Computed values

Crystal	Symmetry	System	Functional	Remark	r2SCAN+U Boltzmann-transport lattice thermal conductivity κ_lat at 300 K, averaged over x, y and z, with the mass of one element artificially changed [W/m·K]	Maximum directional κ_lat at T = 300 K from the phonon BTE with r²SCAN+U force constants and an artificial mass for one element [W/m·K]	Lattice thermal conductivity along the least conductive direction at 300 K (BTE, r2SCAN+U, atomic mass of one element modified) [W/m·K]	max/min anisotropy of κ_lat at 300 K from the r2SCAN+U phonon BTE with mass substitution on one element	Directionally averaged lattice thermal conductivity of the isotopically pure crystal at 300 K from the Boltzmann transport equation using r²SCAN+U, with an altered atomic mass for one element [W/m·K]	a-axis lattice thermal conductivity at 300 K (BTE, r2SCAN+U, atomic mass of one element modified) [W/m·K]
Ag2MnNiO4	P2/m, No. 10	temperature: 300, mass of: Ag, mass: 27.0	Boltzmann equation in r2SCAN+U, with Ag's mass set to 27	without scattering by spins	29.53	36.39	20.48	1.78	29.96	20.49